Computed values

- monoclinic LiErO2: DFT-r2SCAN bulk modulus 118 GPa
- CaPd2AgZn2 in P-3m1, #164: DFT-PBEsol bulk modulus 75 GPa
- URe2 in Cmcm: DFT-r2SCAN bulk modulus 193 GPa
- CoRu2Al3 in P4/mmm, #123: DFT-r2SCAN bulk modulus 199 GPa
- TaMoC2 in P-6m2, #187: DFT-PBEsol bulk modulus 339 GPa
- ordered Hf0.2Zr0.8Ta0.4Nb0.6Al6 in I4mm, #107: DFT-PBEsol bulk modulus 121 GPa
- B2 ScZn in Pm-3m: DFT-PBEsol bulk modulus 83 GPa
- Ni5Co2Ag4 in Cm, #8: EAM (force field) bulk modulus 127 GPa
- Co3NiMn4 in Im-3m, #229: PET-OMat-S (machine-learned potential) bulk modulus 163 GPa
- MnNiPd2 in P4/mmm, #123: DFT-r2SCAN bulk modulus 167 GPa
- Co4Al3Si in P4/mmm, #123: PET-OMat-S (machine-learned potential) bulk modulus 183 GPa
- Cs2Y2PuS6 in C2/m, #12: r2SCAN+rVV10 bulk modulus 37 GPa
- LaIrGe in I41md: DFT-r2SCAN bulk modulus 115 GPa
- Ba4Ti3O10 in Fmm2, #42: DFT-r2SCAN bulk modulus 105 GPa
- BiPdS in P213, #198: DFT-r2SCAN bulk modulus 91 GPa
- Ta3Zn2Al10 in C2/m, #12: DFT-r2SCAN bulk modulus 120 GPa
- CuSiO3·H2O dioptase: MS2 bulk modulus 97 GPa
- Cu2HgSiSe2S2 in C2: DFT-r2SCAN bulk modulus 73 GPa
- Sc5Ni2Te2 in Pnma, #62: DFT-r2SCAN bulk modulus 76 GPa
- Fe2CoP6 in P-1, #2: DFT-r2SCAN bulk modulus 183 GPa
- Ag2HgGeSSe3 in Cm: DFT-PBEsol bulk modulus 52 GPa
- CaVO2 in R-3m, #166: r2SCAN+U bulk modulus 148 GPa
- lanthanum indate in Imma, #74: DFT-r2SCAN bulk modulus 152 GPa
- WTlOIBr3 in Cm, #8: rVV10 bulk modulus 33 GPa
- ordered AlP0.2Sb0.8 in I-4, #82: PET-OMAD-S (machine-learned potential) bulk modulus 56 GPa
- SrRh6As4 in P-6m2, #187: DFT-r2SCAN bulk modulus 179 GPa
- Y3C2 in P-3m1, #164: r2SCAN+rVV10 bulk modulus 59 GPa
- ordered CdSnP0.5As1.5 in C2, #5: DFT-PBEsol bulk modulus 57 GPa
- C7H3NO4Pb in P21/c: r2SCAN+rVV10 bulk modulus 25 GPa
- ordered AgSn0.5Ge0.5SiP3 in P1, #1: DFT-r2SCAN bulk modulus 81 GPa
- AgCrTiS4 in P2/m: DFT-r2SCAN bulk modulus 63 GPa
- Ca2Au4ZnSi3 in P-4m2: DFT-r2SCAN bulk modulus 100 GPa